{"formula": "Zr2FePd", "sg": "P4/mmm, #123", "xc": "r2SCAN", "remark": "metallic, and in good metals electrons carry most of the heat", "bulk-to-shear modulus ratio": 3.57, "longitudinal speed of sound [km/s]": 4.70, "transverse sound velocity [km/s]": 2.13, "average elastic wave velocity v_m [km/s]": 2.40, "Debye temperature (Θ_D) [K]": 274, "minimum lattice thermal conductivity κ_min [W m⁻¹ K⁻¹]": 0.74}
{"formula": "Ho3Pt2Ga9", "sg": "Immm, #71", "xc": "r2SCAN", "remark": "metallic, and in good metals electrons carry most of the heat", "bulk-to-shear modulus ratio": 1.69, "longitudinal speed of sound [km/s]": 4.27, "transverse sound velocity [km/s]": 2.46, "average elastic wave velocity v_m [km/s]": 2.73, "Debye temperature (Θ_D) [K]": 310, "minimum lattice thermal conductivity κ_min [W m⁻¹ K⁻¹]": 0.74}
{"formula": "Mg3Rh2In", "sg": "Cmmm", "xc": "r2SCAN", "remark": "metallic, and in good metals electrons carry most of the heat", "bulk-to-shear modulus ratio": 3.38, "longitudinal speed of sound [km/s]": 4.52, "transverse sound velocity [km/s]": 2.08, "average elastic wave velocity v_m [km/s]": 2.35, "Debye temperature (Θ_D) [K]": 272, "minimum lattice thermal conductivity κ_min [W m⁻¹ K⁻¹]": 0.73}
{"formula": "Ti6AuAl5", "sg": "P2/m", "xc": "r2SCAN", "remark": "metallic, and in good metals electrons carry most of the heat", "bulk-to-shear modulus ratio": 1.59, "longitudinal speed of sound [km/s]": 6.51, "transverse sound velocity [km/s]": 3.81, "average elastic wave velocity v_m [km/s]": 4.23, "Debye temperature (Θ_D) [K]": 497, "minimum lattice thermal conductivity κ_min [W m⁻¹ K⁻¹]": 1.2}
{"formula": "AgAuBi", "sg": "P4/nmm, #129", "xc": "r2SCAN", "remark": "metallic, and in good metals electrons carry most of the heat", "bulk-to-shear modulus ratio": 4.90, "longitudinal speed of sound [km/s]": 2.94, "transverse sound velocity [km/s]": 1.18, "average elastic wave velocity v_m [km/s]": 1.33, "Debye temperature (Θ_D) [K]": 142, "minimum lattice thermal conductivity κ_min [W m⁻¹ K⁻¹]": 0.37}
{"formula": "Zr2MnCu", "sg": "P4/mmm, #123", "xc": "r2SCAN", "remark": "metallic, and in good metals electrons carry most of the heat", "bulk-to-shear modulus ratio": 2.85, "longitudinal speed of sound [km/s]": 4.64, "transverse sound velocity [km/s]": 2.27, "average elastic wave velocity v_m [km/s]": 2.55, "Debye temperature (Θ_D) [K]": 289, "minimum lattice thermal conductivity κ_min [W m⁻¹ K⁻¹]": 0.74}
{"formula": "Sc5Mg4Ni", "sg": "P4/mmm, #123", "xc": "r2SCAN", "remark": "metallic, and in good metals electrons carry most of the heat", "bulk-to-shear modulus ratio": 1.93, "longitudinal speed of sound [km/s]": 5.77, "transverse sound velocity [km/s]": 3.19, "average elastic wave velocity v_m [km/s]": 3.56, "Debye temperature (Θ_D) [K]": 379, "minimum lattice thermal conductivity κ_min [W m⁻¹ K⁻¹]": 0.87}
{"formula": "CaCu6Sn2", "sg": "P4/mmm, #123", "xc": "r2SCAN", "remark": "metallic, and in good metals electrons carry most of the heat", "bulk-to-shear modulus ratio": 2.68, "longitudinal speed of sound [km/s]": 4.22, "transverse sound velocity [km/s]": 2.11, "average elastic wave velocity v_m [km/s]": 2.36, "Debye temperature (Θ_D) [K]": 274, "minimum lattice thermal conductivity κ_min [W m⁻¹ K⁻¹]": 0.71}
{"formula": "La2Ta2O7F2", "sg": "C2/m, #12", "xc": "r2SCAN", "bulk-to-shear modulus ratio": 2.45, "longitudinal speed of sound [km/s]": 5.38, "transverse sound velocity [km/s]": 2.76, "average elastic wave velocity v_m [km/s]": 3.10, "Debye temperature (Θ_D) [K]": 380, "minimum lattice thermal conductivity κ_min [W m⁻¹ K⁻¹]": 1.0}
{"formula": "Fe3CoB4", "sg": "Pm, #6", "xc": "r2SCAN", "remark": "metallic, and in good metals electrons carry most of the heat", "bulk-to-shear modulus ratio": 1.49, "longitudinal speed of sound [km/s]": 8.01, "transverse sound velocity [km/s]": 4.76, "average elastic wave velocity v_m [km/s]": 5.27, "Debye temperature (Θ_D) [K]": 786, "minimum lattice thermal conductivity κ_min [W m⁻¹ K⁻¹]": 2.4}
{"formula": "CeY3S6", "sg": "P21/m, #11", "xc": "r2SCAN", "bulk-to-shear modulus ratio": 2.21, "longitudinal speed of sound [km/s]": 5.35, "transverse sound velocity [km/s]": 2.84, "average elastic wave velocity v_m [km/s]": 3.17, "Debye temperature (Θ_D) [K]": 328, "minimum lattice thermal conductivity κ_min [W m⁻¹ K⁻¹]": 0.74}
{"formula": "Ti2Co2Ir2ZnAl", "sg": "P-4m2, #115", "xc": "r2SCAN", "remark": "metallic, and in good metals electrons carry most of the heat", "bulk-to-shear modulus ratio": 2.38, "longitudinal speed of sound [km/s]": 5.43, "transverse sound velocity [km/s]": 2.82, "average elastic wave velocity v_m [km/s]": 3.15, "Debye temperature (Θ_D) [K]": 396, "minimum lattice thermal conductivity κ_min [W m⁻¹ K⁻¹]": 1.1}
{"formula": "MgZr2Pd2Zn2", "sg": "C2/m, #12", "xc": "r2SCAN", "remark": "metallic, and in good metals electrons carry most of the heat", "bulk-to-shear modulus ratio": 2.58, "longitudinal speed of sound [km/s]": 4.97, "transverse sound velocity [km/s]": 2.51, "average elastic wave velocity v_m [km/s]": 2.82, "Debye temperature (Θ_D) [K]": 324, "minimum lattice thermal conductivity κ_min [W m⁻¹ K⁻¹]": 0.83}
{"formula": "NiPdO3", "sg": "Imm2, #44", "xc": "r2SCAN+U", "bulk-to-shear modulus ratio": 2.40, "longitudinal speed of sound [km/s]": 6.18, "transverse sound velocity [km/s]": 3.20, "average elastic wave velocity v_m [km/s]": 3.58, "Debye temperature (Θ_D) [K]": 480, "minimum lattice thermal conductivity κ_min [W m⁻¹ K⁻¹]": 1.4}
{"formula": "Ba4SrF10", "sg": "I4/m", "xc": "r2SCAN", "bulk-to-shear modulus ratio": 2.36, "longitudinal speed of sound [km/s]": 4.54, "transverse sound velocity [km/s]": 2.36, "average elastic wave velocity v_m [km/s]": 2.64, "Debye temperature (Θ_D) [K]": 295, "minimum lattice thermal conductivity κ_min [W m⁻¹ K⁻¹]": 0.72}
{"formula": "Na2O", "sg": "Fm-3m", "xc": "r2SCAN", "bulk-to-shear modulus ratio": 1.51, "longitudinal speed of sound [km/s]": 6.32, "transverse sound velocity [km/s]": 3.74, "average elastic wave velocity v_m [km/s]": 4.15, "Debye temperature (Θ_D) [K]": 514, "minimum lattice thermal conductivity κ_min [W m⁻¹ K⁻¹]": 1.3}
{"formula": "CaZrPt2As2", "sg": "P63/mmc, #194", "xc": "r2SCAN", "remark": "metallic, and in good metals electrons carry most of the heat", "bulk-to-shear modulus ratio": 3.08, "longitudinal speed of sound [km/s]": 4.07, "transverse sound velocity [km/s]": 1.94, "average elastic wave velocity v_m [km/s]": 2.18, "Debye temperature (Θ_D) [K]": 240, "minimum lattice thermal conductivity κ_min [W m⁻¹ K⁻¹]": 0.60}
{"formula": "La2RhPdGe4", "sg": "Amm2", "xc": "r2SCAN", "remark": "metallic, and in good metals electrons carry most of the heat", "bulk-to-shear modulus ratio": 2.48, "longitudinal speed of sound [km/s]": 4.49, "transverse sound velocity [km/s]": 2.30, "average elastic wave velocity v_m [km/s]": 2.58, "Debye temperature (Θ_D) [K]": 278, "minimum lattice thermal conductivity κ_min [W m⁻¹ K⁻¹]": 0.67}
{"formula": "YBiRuO6", "sg": "P-31c", "xc": "r2SCAN", "remark": "metallic, and in good metals electrons carry most of the heat", "bulk-to-shear modulus ratio": 1.68, "longitudinal speed of sound [km/s]": 5.28, "transverse sound velocity [km/s]": 3.04, "average elastic wave velocity v_m [km/s]": 3.38, "Debye temperature (Θ_D) [K]": 424, "minimum lattice thermal conductivity κ_min [W m⁻¹ K⁻¹]": 1.1}
{"formula": "MoNiB2", "sg": "Pnma, #62", "xc": "r2SCAN", "remark": "metallic, and in good metals electrons carry most of the heat", "bulk-to-shear modulus ratio": 1.72, "longitudinal speed of sound [km/s]": 7.88, "transverse sound velocity [km/s]": 4.51, "average elastic wave velocity v_m [km/s]": 5.01, "Debye temperature (Θ_D) [K]": 711, "minimum lattice thermal conductivity κ_min [W m⁻¹ K⁻¹]": 2.1}
{"formula": "SrY3V4O16", "sg": "P-4m2, #115", "xc": "r2SCAN", "bulk-to-shear modulus ratio": 3.20, "longitudinal speed of sound [km/s]": 6.48, "transverse sound velocity [km/s]": 3.05, "average elastic wave velocity v_m [km/s]": 3.43, "Debye temperature (Θ_D) [K]": 425, "minimum lattice thermal conductivity κ_min [W m⁻¹ K⁻¹]": 1.2}
{"formula": "Zr3CSbN", "sg": "P-3m1, #164", "xc": "r2SCAN", "remark": "metallic, and in good metals electrons carry most of the heat", "bulk-to-shear modulus ratio": 2.80, "longitudinal speed of sound [km/s]": 5.80, "transverse sound velocity [km/s]": 2.85, "average elastic wave velocity v_m [km/s]": 3.20, "Debye temperature (Θ_D) [K]": 379, "minimum lattice thermal conductivity κ_min [W m⁻¹ K⁻¹]": 1.0}
{"formula": "Y5ScIr6", "sg": "Cmmm, #65", "xc": "r2SCAN", "remark": "metallic, and in good metals electrons carry most of the heat", "bulk-to-shear modulus ratio": 2.94, "longitudinal speed of sound [km/s]": 4.23, "transverse sound velocity [km/s]": 2.04, "average elastic wave velocity v_m [km/s]": 2.30, "Debye temperature (Θ_D) [K]": 255, "minimum lattice thermal conductivity κ_min [W m⁻¹ K⁻¹]": 0.64}
{"formula": "ScZnAl2", "sg": "Ama2, #40", "xc": "r2SCAN", "remark": "metallic, and in good metals electrons carry most of the heat", "bulk-to-shear modulus ratio": 1.60, "longitudinal speed of sound [km/s]": 6.36, "transverse sound velocity [km/s]": 3.71, "average elastic wave velocity v_m [km/s]": 4.11, "Debye temperature (Θ_D) [K]": 478, "minimum lattice thermal conductivity κ_min [W m⁻¹ K⁻¹]": 1.2}